Pt in place of Ti at the interface of C49-TiSi2(010) on Si(001) (1.69×10¹⁴ per cm²) was studied in HSE06 (remark: another sort of site lies lower; an idealized interface; the same calculation in r2SCAN failed its lab check), where its change in n-type Schottky barrier height (doped − undoped) equals 0.19 eV.

Within r²SCAN, B_Si at the TiSi(001)/Si(111) interface (0.49×10¹⁴ per cm²) (remark: another sort of site lies lower; an idealized interface; this method failed its lab check) is found to have a change in n-type Schottky barrier height (doped − undoped) of 0.12 eV.